compound; symmetry; case; method; cubic force at classical thermal amplitudes (% of harmonic); percent 4-phonon contribution to τ⁻¹ of heat-carrying phonons; percentage of lattice thermal conductivity from wave-like tunnelling
hexagonal La3CuSiSe7; P6_3; at 600 K; r2SCAN+rVV10; 25; 8; 21
BaPtTeO6; P312; at 600 K; r²SCAN; 19; 11; 6
orthorhombic CuPtGaO4; Imma; at 300 K; r²SCAN; 16; 14; 5
cubic ZnCr5Se8; F-43m; at 300 K; r²SCAN; 19; 5; 4